Simulation summary

Formula & Space group & Method & Result \\
\hline
ditin trisulfide & P2₁/m, #11 & HSE06 with spin–orbit coupling & undoped electrical conductivity over relaxation time along the best-conducting direction at 600 K 0.0011 ×10¹⁸ per Ω m s; undoped electrical conductivity over relaxation time along the best-conducting direction at 900 K 0.037 ×10¹⁸ per Ω m s; relaxation-time-normalized conductivity at 600 K (undoped, second-highest principal value) 0.00065 ×10¹⁸ per Ω m s; relaxation-time-normalized conductivity at 900 K (undoped, second-highest principal value) 0.031 ×10¹⁸ per Ω m s; undoped conductivity-to-relaxation-time ratio in the third most conductive principal direction at 600 K 0.00046 ×10¹⁸ per Ω m s; undoped conductivity-to-relaxation-time ratio in the third most conductive principal direction at 900 K 0.021 ×10¹⁸ per Ω m s \\
barium diselenide & C2/c, #15 & HSE06 with spin–orbit coupling & undoped electrical conductivity over relaxation time along the best-conducting direction at 900 K 0.0047 ×10¹⁸ per Ω m s; relaxation-time-normalized conductivity at 900 K (undoped, second-highest principal value) 0.0013 ×10¹⁸ per Ω m s \\